Calculations on Li substituting for Sr in strontium hexafluorozirconate [Cmme, No. 67] with r2SCAN with HSE06 band edges yield a transition level above valence band (+1/0) of 0.79 eV, a transition level below conduction band (+1/0) of 7.93 eV, a transition level above valence band (0/-1) of 0.98 eV and a transition level below conduction band (0/-1) of 7.74 eV.

With r2SCAN+rVV10, we obtain for Cu$_6$O$_{16}$Sn$_5$ [P$\bar{1}$, No. 2] a largest atomic moment of 0.60 μB, a magnetisation of 0.00 T and a lead of parallel spins over the best other order of -59.3 meV per magnetic atom.

With r2SCAN+U, we obtain for La$_3$MoO$_6$ [R$\bar{3}$, No. 148] a rms displacement along one axis at 298 K (La) of 0.074 Å, a rms displacement along one axis at 298 K (Mo) of 0.066 Å and a rms displacement along one axis at 298 K (O) of 0.090 Å.

With GGA-PBEsol, we obtain for CuAgHgSiSeTe3 [P1] a lowest optical phonon at the zone centre (negative if imaginary) of 24.10 cm⁻¹.

Calculations on Al$_2$Ca$_4$MgO$_{14}$Si$_3$ [P1, No. 1] with r2SCAN shifted to the HSE06 gap yield an onset of direct absorption at 1 per μm of 6.54 eV, a calculated onset above band gap of 0.51 eV, an onset of direct absorption at 10 per μm of 7.43 eV, a direct absorption at 589 nm of 0.00 per μm and an efficiency of an ideal solar cell 0.5 μm thick by direct absorption of 0.0 %.

Experiment gives unstrained HgSe (F-43m) a band gap of 0.0 eV (zero-gap material). With optB88-vdW, we obtain for cinnabar-type mercury(II) selenide (strained +3.6% in shear between [11$\bar{2}$0] and [1$\bar{1}$00]) a calculated smallest direct gap of 0.778 eV.

As measured, Pb (Fm-3m) has a shear modulus of 5.4 GPa, a Young's modulus of 15.9 GPa (293 K), a Poisson's ratio of 0.43 (isotropic), a C11 of 48.8 GPa (single crystal, 298 K) and a C12 of 40.9 GPa (single crystal). Calculations on Pb [Fm-3m] with GGA-PBE yield an isotropic shear modulus of 11.1 GPa, an isotropic Young's modulus of 30.4 GPa, an isotropic Poisson's ratio of 0.373, an elastic constant C11 of 47.7 GPa, an elastic constant C12 of 35.9 GPa and an elastic constant C13 of 35.9 GPa.

With r²SCAN, we obtain for boron subarsenide [R$\bar{3}$m, No. 166] a field gradient Vzz (As) of 19.6 ×10²¹ V/m², a field gradient's asymmetry (As) of 0.00, a quadrupole coupling size (As) of 147 MHz and a highest NQR line (As) of 73.6 MHz.